| crystal | space group | theory | conventional cell volume [Å³] | number of atoms in the cell |
|---|---|---|---|---|
| C12H8N2O4 | P-1, #2 | HSE06+D3(BJ) | 246.5 | 26 |